Simulation summary

RbLuTe2 in P63/mmc | CAM-B3LYP+SOC | volume: 37.0 Å³/atom
U3Co7B2 in P63/mmc | DFT (r2SCAN) | energy above hull: 0.0 meV/atom | cohesive energy: 5.40 eV/atom | density: 12.96 g/cm³ | formation energy with spin-orbit coupling: -0.282 eV/atom; vs lab value: density 12.73 g/cm³ (Dy3Ni7B2 type, X-ray diffraction)
Pb3O4 (lead(II,IV) oxide) in Pbam | DFT-PBEsol | onset of strong absorption (10 per μm): 2.164 eV | reflectance at 589 nm: 27.59 % | refractive index at 589 nm: 3.153 | extinction coefficient at 589 nm: 0.411 | refractive index at 193 nm: 1.801 | extinction coefficient at 193 nm: 1.767; vs lab value: Pb3O4 (P42/mbc): refractive index 2.4 (pigment, visible light)
La4Ni2Au5 in P2/m | DFT (r2SCAN) | field gradient Vzz (Ni): 6.20 ×10²¹ V/m² | field gradient's asymmetry (Ni): 0.57 | quadrupole coupling size (Ni): 24.3 MHz | highest NQR line (Ni): 12.8 MHz
MgNiF6 in R-3, electron carriers | HSE06 + SOC (remark: The electrons are so heavy that they may hop rather than move in bands, which the calculation assumes) | Seebeck coefficient at 900 K (doping 1e+18 per cm³): -884 μV/K | Seebeck coefficient at 900 K (doping 1e+19 per cm³): -686 μV/K | Seebeck coefficient at 900 K (doping 1e+20 per cm³): -487 μV/K | Seebeck coefficient at 900 K (doping 1e+21 per cm³): -288 μV/K
AlB6N4P3 in R3m, (0001) in-plane biaxial strain of +1.5% | DFT-PBEsol | density of states within about 0.4 eV of the Fermi level: 0.035 states/eV per atom | energy relative to the unstrained cell: 5.525 meV/atom | mean in-plane stress, positive in tension: 6.627 GPa
Rb2CuAlP2 in Ibam | r²SCAN+rVV10 | quadrupole coupling size (Cu): 8.82 MHz | highest NQR line (Cu): 4.43 MHz | field gradient Vzz (Al): 0.187 ×10²¹ V/m² | field gradient's asymmetry (Al): 0.36 | quadrupole coupling size (Al): 0.662 MHz | highest NQR line (Al): 0.194 MHz
C12H11ClN4O in P-1 | r²SCAN+rVV10 | mean electron effective mass: 12.00 m_e
Ca2Pd2Ga in Fdd2 | PET-OMat-S (machine-learned potential) | volume: 22.1 Å³/atom
LaRh6Ge4 in P-6m2 | DFT (r2SCAN) | plasma energy: 3.1 eV | root mean square Fermi speed: 0.41 ×10⁶ m/s | states of both spins at Fermi level: 0.36 per eV per atom | electron phonon coupling lambda: 0.25 | transport electron phonon coupling: 0.25 | phonon energy below which half of the transport coupling lies: 18 meV
NaFeV2O7 in C2 | hybrid DFT (HSE06) | sizes of the largest moments within atomic spheres (Fe): 4.06 μB
Si (silicon), C_Si–C_i complex | DFT (r2SCAN) | transition level above valence band (0/-1): 0.82 eV